Simulation summary

1. orthorhombic GaPt3Ba2 (Pmm2): r²SCAN energy of formation -0.84 eV/atom
2. amorphous Si65Sr21Al14 oxynitride with 40% N: r2SCAN+rVV10 (remark: a learned potential made the glass; this method failed its lab check; its conductivities tend to be low) Allen-Feldman thermal conductivity (600 K) 0.973 W/(m K)
3. trigonal ordered Mg0.125Cd0.875O (P3m1), In_Cd center, 1b site (1/3, 2/3, 0.49), under the growth conditions most favorable for the defect: r2SCAN with HSE06 band edges (remark: Its formation energy is below zero at every Fermi level, so either the crystal takes up this defect in bulk, or a competing phase that would limit it isn't listed) formation energy with Fermi level at valence band top (charge +1) -2.33 eV, formation energy with Fermi level at valence band top (charge 0) -0.89 eV
4. P6422 TaSi2(10-10)/I4/mmm Sr3Ti2O7(001) interface: r2SCAN+rVV10 shortest distance across 1.95 Å, interface dipole 2.41 eV
5. Y6NiBr10 (P-1): r2SCAN with spin–orbit coupling (remark: The undoped crystal's own electrons and holes change the coefficient by 10 μV/K or more up to 10¹⁹ per cm³ at 600 K and up to 10²⁰ at 900 K, and the second set's often at heavier doping and lower temperature too. Those values, of which some even have their sign reversed, hang on the gap, and on giving electrons and holes the same relaxation time. r2SCAN usually makes a gap too narrow. HSE06 gives these bands a gap of 0.86 eV) undoped Seebeck coefficient (best conducting, 300 K) -501 μV/K, undoped Seebeck coefficient (best conducting, 600 K) -301 μV/K, undoped Seebeck coefficient (best conducting, 900 K) -292 μV/K, undoped Seebeck coefficient (second, 300 K) -207 μV/K, undoped Seebeck coefficient (second, 600 K) -271 μV/K, undoped Seebeck coefficient (second, 900 K) -222 μV/K
6. ZnSb2F8 (C2/m): r2SCAN+rVV10 (remark: has imaginary modes) most imaginary phonon frequency -23 cm-1, highest phonon frequency 596 cm-1, highest longitudinal phonon frequency at gamma 596 cm-1
7. orthorhombic PbO (Aem2): r2SCAN+rVV10 energy above hull 36 meV/atom, cohesive energy 4.21 eV/atom, density 9.91 g/cm³, formation energy with spin-orbit coupling -1.116 eV/atom; vs experiment: PbO (phase not stated): cohesive energy 661.5 kJ/mol (standard enthalpy of atomisation at 298 K), density 9.53 g/cm³; PbO (red, II, P4/nmm): formation enthalpy -52.4 kcal/mol, or -1.136 eV/atom
8. cubic ZnCo4Ti (F-43m): r²SCAN states at the Fermi level 1.07 per eV per atom
9. tetragonal CuZr4Sc (P4/mmm): PBEsol density of states within about 0.2 eV of the Fermi level 1.176 states/eV per atom, Drude plasma energy (mean over directions) 3.197 eV, Drude plasma energy (in the basal plane) 3.608 eV, Drude plasma energy (along c) 2.152 eV, resistivity times mean free path, ρλ (mean over directions) 14.54 10⁻¹⁶ Ω m², resistivity times mean free path, ρλ (in the basal plane) 11.57 10⁻¹⁶ Ω m²
10. orthorhombic CoNa2S2 (Ibam): r2SCAN and HSE06 strongest infrared line 265 cm-1, strongest infrared line's intensity 390 km/mol, total infrared intensity 1165 km/mol, highest polar longitudinal frequency 346 cm-1
11. PuS (R-3m): r²SCAN mean Bader basin volume (Pu) 20.8 Å³, mean Bader basin volume (S) 23.5 Å³
12. orthorhombic InZn2Au2AgY3 (Amm2): r²SCAN width of hyperbolic range 0.00 eV, mean interband ε2 from 800 to 2500 nm 29